Calculated properties

Q: What does r2SCAN give for BaLa2WO7 (barium lanthanum tungsten oxide) in P21/c?
A: The nearest neighbours (W–O) is 1.89 Å, the nearest neighbours (La–O) is 2.35 Å and the nearest neighbours (Ba–O) is 2.65 Å.

Q: What does r2SCAN give for La2MgGa7 in P-4m2?
A: The formation energy is -0.56 eV/atom.

Q: What does PBEsol give for Mn3Ir intermetallic in I4/mmm ((001) plane strained biaxially by +2.4%)?
A: The density of states within about 0.2 eV of the Fermi level is 1.397 states/eV per atom, the spin polarisation near the Fermi level is 6.15 %, the largest spin moment on one atom is 0.648 μB, the energy relative to the unstrained cell is 18.05 meV/atom and the mean in-plane stress, positive in tension is 10.50 GPa.
As measured, unstrained Mn3Ir (phase not stated) has an ordered moment of 2.6 μB (for Mn).

Q: What does PBEsol give for Zn3MgTeSe3 in Pm (remark: without LO-TO splitting)?
A: The highest zone-center phonon is 301 cm-1.